- Sr2CuO3 [Immm], Sr migration by the vacancy mechanism, charge: 2, path: the easiest: r2SCAN on a learned potential's paths diffusion barrier 1.42 eV
- K3MnZr2Te6 [C2/m]: HSE06 hybrid DFT calculated smallest direct gap 0.72 eV, calculated Eg^SOC 0.67 eV
- RbMgCO3F [#189]: r2SCAN meta-GGA energy above the hull (EAH) 0.0 meV atom⁻¹, cohesion energy 5.23 eV/atom, ρ_calc 3.40 g/cm^3
- In4AgNi [#123]: r2SCAN meta-GGA reflectivity at 450 nm 75 %, reflectivity at 550 nm 71 %, reflectivity at 633 nm 60 %, reflectivity at 650 nm 58 %
- Ag4CuLa5 [#123]: r2SCAN meta-GGA Drude plasma frequency 4.50 eV, √⟨v_F²⟩ 5.40 ×10⁵ m/s, figure of merit ρ0λ 13.7 ×10⁻¹⁶ Ω m², lowest plasma frequency ωp 3.78 eV, largest principal value of ωp 4.82 eV, ρ × λ (best axis) 11.9 ×10⁻¹⁶ Ω m²
- NiSb2F12 [P-1]: r2SCAN+U+rVV10 average frequency weighted by the Ni partial VDOS 227 1/cm, average frequency weighted by the Sb partial VDOS 246 1/cm, average frequency weighted by the F partial VDOS 334 1/cm
- AlMnY3S7 [#173]: r2SCAN meta-GGA bulk modulus divided by modulus of rigidity 1.66, vl 5.46 km/s, shear wave velocity 3.16 km/s, mean sound velocity vm 3.50 km/s, ΘD 379 K, κph,min 0.87 W/(m K)
- Al2HgSe3 [#12]: r2SCAN+rVV10 energy above the hull (EAH) 106 meV atom⁻¹, cohesion energy 3.45 eV/atom, ρ_calc 5.10 g/cm^3, ΔHf (incl. SOC) -0.717 eV/atom
- Tm3Li2Ge3 [#63]: r2SCAN meta-GGA closest Li–Ge contact distance 2.52 Å, closest Tm–Ge contact distance 2.88 Å
- Cu2SrO2 [#141]: r2SCAN meta-GGA (remark: doubtful: the result may have an error that comes from the set-up or the analysis) conduction-band effective mass 0.53 mₑ
- calcium selenide [#194]: HSE06 hybrid DFT calculated VBM–CBM gap 2.77 eV; vs measured: CaSe (NaCl type, Fm-3m): band gap = 3.85 eV (single crystal, 2 K, indirect, X conduction band to Γ valence band)
- Al5Ag6 [#8]: r2SCAN meta-GGA mean atomic volume 16.5 A^3/atom